{"formula": "HgO", "sg": "P63mc", "xc": "PBEsol", "remark": "without LO-TO splitting", "top zone-centre optical mode [cm-1]": 323}
{"formula": "PtVO4", "sg": "I41md, No. 109", "xc": "r2SCAN+U", "remark": "without scattering by spins", "κL along a at 300 K (BTE, r2SCAN+U) [W/(m·K)]": 22.51, "b-axis lattice thermal conductivity κl at T = 300 K from Boltzmann transport theory at the r²SCAN+U level [W/(m·K)]": 22.51, "phonon thermal conductivity in the c direction at 300 K from the BTE with r2SCAN+U force constants [W/(m·K)]": 34.46, "maximum directional κL at 300 K from the r2SCAN+U phonon Boltzmann transport equation [W/(m·K)]": 34.46, "average lattice thermal conductivity of the isotopically pure crystal at 300 K (BTE, r2SCAN+U) [W/(m·K)]": 26.60}
{"formula": "Ta2Co3Ge", "sg": "P63/mmc, No. 194", "xc": "r2SCAN", "Ta-5d N(EF) per eV per Ta atom": 1.01, "Co-3d N(EF) per eV per Co atom": 0.92, "Ge-4s N(EF) per eV per Ge atom": 0.022, "Ge-4p N(EF) per eV per Ge atom": 0.14}
{"formula": "Sc5As4Te", "sg": "Immm, No. 71", "case": "helium interstitial", "xc": "r2SCAN", "single-atom helium binding energy in the host [eV]": -2.30, "effective volume of one added helium atom [Å3]": 9.6, "net spin moment change of the simulation cell after inserting one helium atom [Bohr magnetons]": 0.00}
{"formula": "La2ZnTiO6", "sg": "P21/c", "case": "at 300 K", "xc": "r2SCAN", "median MFP of heat-carrying phonons [nm]": 31, "median vg of heat-carrying phonons [km s⁻¹]": 2.9, "median relaxation time of heat-carrying phonons [ps]": 9.9}
{"formula": "ordered CdAl1.5Ga0.5S4", "sg": "C2, No. 5", "xc": "r2SCAN", "conduction-band effective mass [mₑ]": 0.28}
{"formula": "Fe7Ni3", "sg": "C2/m, No. 12", "case": "+2% strain along [001], no Poisson relaxation", "xc": "HISS", "remark": "doubtful: the cells may be in different spin or electronic states, so their differences needn't come from the stated change", "total magnetic moment per atom [μB/atom]": 2.3, "lab value": "unstrained Fe0.7Ni0.3 (alloy): saturation moment per atom = 2.272 μB (2 K, mean moment, mainly bcc with minor fcc before annealing)"}
{"formula": "Ba2Pd6GaSn", "sg": "C2/m, No. 12", "xc": "r2SCAN", "elastic stiffness C44 [GPa]": 33.8, "elastic stiffness C55 [GPa]": 24.0, "elastic stiffness C66 [GPa]": 27.4, "elastic stiffness C15 [GPa]": -7.4, "elastic stiffness C25 [GPa]": -13.6, "elastic stiffness C35 [GPa]": -9.1}
{"formula": "CsRbOsO2F4", "sg": "Cm, No. 8", "xc": "r2SCAN", "static k value": 8}
{"formula": "ErAl3C3", "sg": "P63/mmc, No. 194", "xc": "r2SCAN", "density of states effective mass for electrons [mₑ]": 0.84, "conduction band effective density of states Nc at 300 K [cm⁻³]": 1.9e+19, "CB1–CB2 separation [eV]": 0.17, "hole effective mass [mₑ]": 0.36, "density of states effective mass of holes [mₑ]": 0.54, "Nv at 300 K [cm⁻³]": 9.8e+18}
{"formula": "GaS/WTe2 van der Waals heterostructure", "xc": "r2SCAN+rVV10 with HSE06 band edges", "band offset CBM(GaS) − CBM(WTe2) [eV]": 0.0563}
{"formula": "Sc8C3O3N", "sg": "R-3m, No. 166", "xc": "r2SCAN", "Vzz at the C nucleus [×10²¹ V/m²]": 0.57, "asymmetry parameter of the electric field gradient at C": 0.25, "Vzz at the O nucleus [×10²¹ V/m²]": -1.42, "asymmetry parameter of the electric field gradient at O": 0.42, "unsigned quadrupole coupling constant (QCC) of O [MHz]": 0.878, "highest ν_NQR(O) [MHz]": 0.255}
{"formula": "BeHg3S4", "sg": "P-43m, No. 215", "xc": "r2SCAN", "lowest ω_opt(Γ) (< 0 if imaginary) [cm-1]": 24.67}
{"formula": "Tb7RhI12", "sg": "R-3, No. 148", "case": "iodine vacancy, 18f (0.02, 0.59, 0.16), growth conditions giving the lowest defect formation energy", "xc": "r2SCAN+rVV10 with HSE06 band edges", "remark": "further charges may be stable", "defect formation energy with EF halfway between the VBM and CBM [eV]": 1.36}
{"formula": "HfZrAu4", "sg": "P4/mmm", "case": "(100) surface, ending in half a plane of HfAu2 over ZrAu2", "xc": "r2SCAN", "γ_surf [J m-2]": 1.7}
{"formula": "FeCo5", "sg": "C2/m", "xc": "r2SCAN", "elastic stiffness C46 [GPa]": -51.8}
{"formula": "Cs2DyLuS4", "sg": "P-3m1", "xc": "r2SCAN+rVV10 shifted to the HSE06 gap", "remark": "4f levels left out", "direct absorption onset at α = 1 μm⁻¹ [eV]": 3.77, "calculated blueshift of the absorption onset from the bandgap [eV]": 0.74, "direct absorption onset at α = 10 μm⁻¹ [eV]": 3.91, "direct absorption coefficient at 589 nm [per μm]": 0.00, "limiting efficiency of a 0.5-micrometre-thick solar cell based on the direct absorption spectrum [%]": 0.3}
{"formula": "CrV2Te3Se", "sg": "Cm, No. 8", "xc": "r2SCAN", "closest V–Se contact distance [Å]": 2.62, "closest Cr–Se contact distance [Å]": 2.67, "closest Cr–Te contact distance [Å]": 2.70, "closest V–Te contact distance [Å]": 2.73}
{"formula": "Ta2Co2GaSb", "sg": "I-42d, No. 122", "xc": "r2SCAN", "Vzz at the Ta nucleus [×10²¹ V/m²]": 4.37, "asymmetry parameter of the electric field gradient at Ta": 0.76, "unsigned quadrupole coupling constant (QCC) of Ta [MHz]": 335, "highest ν_NQR(Ta) [MHz]": 67.4, "Vzz at the Co nucleus [×10²¹ V/m²]": 2.49, "asymmetry parameter of the electric field gradient at Co": 0.94}
{"formula": "V9InSn2", "sg": "P4/mmm, No. 123", "case": "(110) slab", "xc": "r2SCAN", "γ_surf [J m-2]": 1.6}
{"formula": "VRh4Pt4", "sg": "I4/mmm, No. 139", "xc": "r2SCAN", "average QTAIM charge of V [e]": 1.40, "average QTAIM charge of Rh [e]": -0.01, "average QTAIM charge of Pt [e]": -0.34}
{"formula": "Ru2C", "sg": "Pnnm, No. 58", "xc": "PBEsol", "V/N [A^3/atom]": 11}
{"formula": "Mg3RhPd2In3", "sg": "P-62m, No. 189", "xc": "r2SCAN", "spectral position of the reflectivity minimum [nm]": 420, "reflectivity at the dip wavelength [%]": 46}
{"formula": "Ag2MgSnSe4", "sg": "I-42m, No. 121", "xc": "r2SCAN+rVV10", "VBM-referenced center of mass of the occupied Se 4p partial DOS [eV]": -2.85}